Task: estimate the PET-MAD-S 1.6 (machine-learned potential) result for Na2GaBC2 [P-6m2].
Answer: unit cell volume (Z = 1) 74.88 Å³

Task: estimate the DFT-r2SCAN result for LiLaNiP2 [P4/nmm].
Answer: unit cell volume (10 atoms) 169.3 Å³